{"compound": "LaY2LuO6", "space_group": "No. 156", "method": "r²SCAN+D3(BJ)", "unit cell volume [Å³]": 139.0, "number of formula units Z": 1}
{"compound": "LaPdCuZn", "space_group": "R3m", "method": "r2SCAN meta-GGA", "unit cell volume (hexagonal axes, 12 atoms) [Å³]": 240.5, "volume per atom [Å³]": 20.04}
{"compound": "antiperovskite Mg3BiN", "method": "r2SCAN meta-GGA", "unit cell volume [Å³]": 84.95, "number of atoms in the cell": 5, "volume per atom [Å³]": 16.99}
{"compound": "zinc-blende CdSe", "space_group": "No. 216", "method": "PBE+D3(BJ)", "unit cell volume [Å³]": 229.1, "number of atoms in the cell": 8}
{"compound": "FeV2O5", "space_group": "No. 63", "method": "PBE+U", "unit cell volume (32 atoms) [Å³]": 378.9}
{"compound": "L21 NbCo2Al", "method": "WC", "unit cell volume [Å³]": 206.1, "number of atoms in the cell": 16}
{"compound": "SnPbO2", "space_group": "No. 99", "method": "PBE+D3(BJ)", "unit cell volume (Z = 1) [Å³]": 74.61}
{"compound": "Pb2CdSeTe2", "space_group": "No. 44", "method": "DFT (PBEsol)", "unit cell volume (12 atoms) [Å³]": 354.2}
{"compound": "MgB2Se4", "space_group": "No. 87", "method": "r2SCAN meta-GGA", "unit cell volume (Z = 2) [Å³]": 289.1}
{"compound": "Pb3Zn2SeSTe3", "space_group": "No. 8", "method": "DFT (PBEsol)", "unit cell volume [Å³]": 608.0, "number of atoms in the cell": 20}
{"compound": "KCuCO3", "space_group": "No. 12", "method": "r2SCAN meta-GGA", "unit cell volume [Å³]": 333.6, "number of formula units Z": 4}
{"compound": "CaLa2Rh9", "space_group": "R-3m", "method": "r2SCAN meta-GGA", "unit cell volume (hexagonal axes) [Å³]": 642.6, "number of atoms in the cell": 36}
{"compound": "HfTiSi", "space_group": "No. 139", "method": "mBEEF", "unit cell volume (12 atoms) [Å³]": 201.3, "volume per atom [Å³]": 16.78}
{"compound": "NiPd5Te", "space_group": "No. 123", "method": "r2SCAN meta-GGA", "unit cell volume [Å³]": 115.1, "number of formula units Z": 1, "volume per atom [Å³]": 16.44}
{"compound": "In2Al4N3As3", "space_group": "No. 156", "method": "MACE-MPA-0 (machine-learned potential)", "unit cell volume (Z = 1) [Å³]": 219.3}
{"compound": "MgSO", "space_group": "No. 160", "method": "CHGNet 0.3.0 (machine-learned potential)", "unit cell volume (hexagonal axes) [Å³]": 128.6, "number of atoms in the cell": 9}